When BeZnTe₂ (Cm) is calculated with GGA-PBEsol, the cell volume V is 397.0 Å³ and the number of formula units Z is 4. We ran r2SCAN+rVV10 on LuSc5Au6Sb8 (P1) and found that its cell volume V is 889.6 Å³ and its number of atoms in the cell is 40. We ran GGA-PBEsol on NiAuIn2 (P-3m1) and found that its cell volume V is 77.24 Å³ and its number of formula units Z is 1. We ran PET-OMAD-S+D3(BJ) (machine-learned potential) on cubic strontium zirconium trioxide and found that its cell volume V is 69.09 Å³ and its number of atoms in the cell is 5.